Simulation summary

tetragonal Gd2RhGa4Ge2 [I4/mmm, #139] by r2SCAN meta-GGA → density of states at the Fermi level 0.28 per eV per atom